First-principles data

* CaPb2UO6 [P2_1/c, #14]: PET-OMat corrected by r2SCAN, by classical dynamics O diffusion activation energy Ea (2% of O sites vacant, MD with a DFT-corrected MLIP) 0.55 eV
* Ra3La4O9 [R3, #146], element: O, temperature: 1200, vacancies: 2: PET-MAD corrected by r2SCAN, by classical dynamics (remark: the mean slope of a curved Arrhenius plot) O diffusion activation energy Ea (2% of O sites vacant, MD with a DFT-corrected MLIP) 0.95 eV